Computed values

crystalline Nb3Re/amorphous HfO2 by r2SCAN with HSE06 band edges (remark: a learned potential made the glass; doubtful) → Schottky barrier Φp 4.122 eV
largely disordered Nb3La/amorphous ZrO2 by r2SCAN with HSE06 band edges (remark: a learned potential made the glass; doubtful) → Schottky barrier Φp 4.262 eV
Al3Au/amorphous HfO2 by r2SCAN with HSE06 band edges (remark: a learned potential made the glass; doubtful) → Schottky barrier Φp 4.50 eV
amorphous Si0.8P0.2O2.1 gate dielectric on 4H-SiC by r2SCAN with hybrid band edges (remark: a learned potential made the glass) → barrier height for holes going from 4H-SiC to Si0.8P0.2O2.1 2.484 eV
crystalline NbWC2 on amorphous Al2O3 with 2 O/nm² between them by r2SCAN with HSE06 band edges (remark: a learned potential made the glass; doubtful) → Schottky barrier Φp 3.299 eV
amorphous Ti0.8Hf0.2O1.45N0.36 gate dielectric on GaN by r2SCAN with hybrid band edges (remark: a learned potential made the glass) → barrier height for holes going from GaN to Ti0.8Hf0.2O1.45N0.36 0.228 eV
Sn3Y on amorphous HfO2 by r2SCAN with HSE06 band edges (remark: a learned potential made the glass; doubtful) → Schottky barrier Φp 4.28 eV
amorphous SiTiO4 gate dielectric on GaN by r2SCAN with hybrid band edges (remark: a learned potential made the glass) → barrier height for holes going from GaN to SiTiO4 1.849 eV
amorphous Ta0.6Ge0.4O2.3 gate dielectric on 4H-SiC by r2SCAN with hybrid band edges (remark: a learned potential made the glass) → barrier height for holes going from 4H-SiC to Ta0.6Ge0.4O2.3 2.49 eV
largely disordered Cr3Tl/amorphous Al2O3, with 7 O/nm² at the interface by r2SCAN with HSE06 band edges (remark: a learned potential made the glass; doubtful) → Schottky barrier Φp 3.89 eV
amorphous Mg0.7Si0.3O1.3 gate dielectric on 4H-SiC by r2SCAN with hybrid band edges (remark: a learned potential made the glass) → barrier height for holes going from 4H-SiC to Mg0.7Si0.3O1.3 3.084 eV
R-3m PdCoO2(01-15)/R-3m Bi2Se3(0001) Schottky contact by r2SCAN+rVV10 with HSE06 band edges (remark: this method failed a lab check: a barrier's change between two metals on one substrate) → Schottky barrier Φp 0.68 eV